Simulation summary

crystal	symmetry	theory	remark	result
SnTe2	R-3m	vdW-DF-C09	doubtful: it relaxed to a cell whose proportions differ from the given one's by over 8%	volume of the conventional unit cell (hexagonal axes, 27 atoms) 846.4 Å³
monoclinic ordered Cd0.5Zn0.5Ga2O4	C2/m	DFT-PBE	-	volume of the conventional unit cell (28 atoms) 317.6 Å³; volume per atom 11.34 Å³
tetragonal SrCaTiSnO6	I-4	DFT-PBE	-	volume of the conventional unit cell (Z = 2) 251.2 Å³
monoclinic Ni2Ta4S11O	Cm	DFT-r2SCAN	-	volume of the conventional unit cell (36 atoms) 675.7 Å³
BSCCO-2212 (Sr2CaBi2Cu2O8)	Ccc2	r²SCAN+rVV10	-	volume of the conventional unit cell (Z = 4) 897.0 Å³
PbTe2	Pnnm	r²SCAN+rVV10	-	volume of the conventional unit cell 229.9 Å³; number of formula units Z 2
monoclinic InSbSe	Pm	r²SCAN+rVV10	-	volume of the conventional unit cell 200.7 Å³; number of atoms in the cell 6; volume per atom 33.45 Å³
spinel ZnCr2S4	Fd-3m	LAK	-	volume of the conventional unit cell (56 atoms) 1041 Å³; volume per atom 18.59 Å³
rhombohedral NiSnO3	R3c	r²SCAN+U	-	volume of the conventional unit cell (hexagonal axes, 30 atoms) 330.9 Å³
fcc Ca	Fm-3m	r²SCAN+rVV10	-	volume of the conventional unit cell (4 atoms) 170.6 Å³
trigonal ordered Mg0.5Zn0.5S	P3m1	PET-MAD-S 1.6 (machine-learned potential)	-	volume of the conventional unit cell 84.59 Å³; number of atoms in the cell 4
monoclinic Y3AsS	P21/m	DFT-PBEsol	-	volume of the conventional unit cell (10 atoms) 239.9 Å³
orthorhombic ordered Zr0.5Ti0.5Ni3	Cmmm	DFT-PBEsol	-	volume of the conventional unit cell (16 atoms) 192.3 Å³; volume per atom 12.02 Å³
hexagonal LaGaAl	P6/mmm	DFT-r2SCAN	-	volume of the conventional unit cell (Z = 2) 149.0 Å³; volume per atom 24.84 Å³
tetragonal MnCrO4	P-421m	r²SCAN+U	-	volume of the conventional unit cell 112.1 Å³; number of atoms in the cell 12
monoclinic Mn6O11F	Cm	r²SCAN+U	-	volume of the conventional unit cell (Z = 2) 342.7 Å³
orthorhombic ordered SrZr0.5Ti0.5O3	Amm2	MACE-MPA-0 (machine-learned potential)	-	volume of the conventional unit cell (20 atoms) 271.7 Å³; volume per atom 13.59 Å³
orthorhombic Hf3Cu2Ge3	Cmcm	DFT-r2SCAN	-	volume of the conventional unit cell 523.2 Å³; number of formula units Z 4
monoclinic CuSi4P3	Cm	DFT-r2SCAN	-	volume of the conventional unit cell (16 atoms) 294.4 Å³
rhombohedral RbTi2(PO4)3	R-3c	DFT-PBEsol	-	volume of the conventional unit cell (hexagonal axes) 1429 Å³; number of atoms in the cell 108
rhombohedral Ca2Mg7	R-3m	DFT-r2SCAN	-	volume of the conventional unit cell (hexagonal axes) 1464 Å³; number of formula units Z 6
BaAg2S2	P-3m1	DFT-r2SCAN	-	volume of the conventional unit cell (Z = 1) 120.5 Å³
InGaSc2N4	P-42m	PET-OMAD-S+D3(BJ) (machine-learned potential)	-	volume of the conventional unit cell (8 atoms) 107.9 Å³
rhombohedral LuGa2AlO6	R-3	DFT-r2SCAN	-	volume of the conventional unit cell (hexagonal axes) 322.2 Å³; number of formula units Z 3; volume per atom 10.74 Å³